Calculated properties

GFN1-xTB (tight binding) gives trigonal GeSi2 (space group P3m1, no. 156) a cell volume (12 atoms) of 272.9 Å³.

hybrid DFT (HSE06) gives orthorhombic SrAu2CuGe (space group Imm2, no. 44) a cell volume of 213.0 Å³ and a number of formula units Z of 2.

DFT (r2SCAN) predicts that Sc5Se4S (space group I4/m) has a cell volume (20 atoms) of 398.0 Å³.

r²SCAN+U gives orthorhombic UWO5 (space group P2221, no. 17) a cell volume of 196.3 Å³ and a number of formula units Z of 2.

DFT (r2SCAN) gives Y4InSe3 (space group I4/mmm) a cell volume (16 atoms) of 409.1 Å³.

r²SCAN+rVV10 gives orthorhombic BaLaPS (space group Pnma, no. 62) a cell volume (Z = 4) of 492.5 Å³.

DFT-PBEsol predicts that cubic double perovskite Sr2AlNbO6 has a cell volume (Z = 4) of 468.8 Å³.

PET-OMat-S (machine-learned potential) gives Ag2FeGeSe4 (space group Pmn21) (remark: not the ground state) a cell volume of 405.7 Å³, a number of atoms in the cell of 16 and a volume per atom of 25.36 Å³.

SevenNet-0 (machine-learned potential) predicts that trigonal U2AsN2 (space group P-3m1, no. 164) has a cell volume (5 atoms) of 86.12 Å³ and a volume per atom of 17.22 Å³.

r²SCANh predicts that tetragonal Ba2YTaO6 (space group I4/m, no. 87) has a cell volume (Z = 2) of 300.0 Å³.

DFT-PBEsol gives orthorhombic In4GaBSb6 (space group C222, no. 21) a cell volume of 727.6 Å³ and a number of formula units Z of 2.

r²SCAN+D3(BJ) gives tetragonal RbKLi2Se2 (space group P4mm, no. 99) a cell volume of 148.7 Å³, a number of formula units Z of 1 and a volume per atom of 24.78 Å³.

DFT-PBE predicts that CoPd3Si4 (space group Pm) has a cell volume (Z = 1) of 113.4 Å³.

r²SCAN+U predicts that monoclinic BaAgFe4O8 (space group C2/m, no. 12) has a cell volume (28 atoms) of 384.7 Å³.

SevenNet-l3i5 (machine-learned potential) predicts that rhombohedral PuNi3 (space group R-3m, no. 166) has a cell volume (hexagonal axes) of 515.0 Å³ and a number of atoms in the cell of 36.

HISS gives orthorhombic Ti2NbCoIr2Al6 (space group Amm2, no. 38) a cell volume of 343.9 Å³, a number of formula units Z of 2 and a volume per atom of 14.33 Å³.